DFT results

Compound & Space group & Method & E_hull [meV atom⁻¹] & Cohesive energy of the solid [eV atom⁻¹] & DOS(EF) [per eV per atom] & Bare Sommerfeld coefficient [mJ/(mol K²)] & Density ρ [g/cc] \\
\hline
La3GeC & Pmc21 & r2SCAN meta-GGA & 90 & 5.16 & 0.68 & 8.00 & 6.18 \\